DFT results

| compound | symmetry | system | theory | remark | result |
|---|---|---|---|---|---|
| glassy Al₂O₃-HfO₂-Y₂O₃ (molar ratio 30.9:52.9:16.2) | - | - | r2SCAN+rVV10 | a learned potential made the glass | optical relative permittivity ε_opt 3.66; static relative permittivity 15.4 |
| Ca₄Mg₄Fe₃H₂₂ | P4̄3m | - | DFT (r2SCAN) | - | phonon frequency ω of the mode with the highest Raman intensity 1833 cm-1; integrated intensity of the strongest Raman line as a percentage of the total 38; Raman scattering efficiency of the most intense mode 340 ×10⁻⁹ per cm per sr; combined scattering efficiency of all Raman-active modes 900 ×10⁻⁹ per cm per sr; mean optical dielectric constant 4.35 |
| Fe₃Ge | Pm3̄m | neutral germanium vacancy defect (Vac_Ge), Ge-rich | DFT (r2SCAN) | - | E_f (unrelaxed) 2.54 eV; total magnetic moment change ΔM -0.3 Bohr magnetons |
| α-SrTa₂O₆ | - | - | r2SCANh, of the electrons alone, at long wavelengths | - | birefringence 0.167; refractive index 2.064 |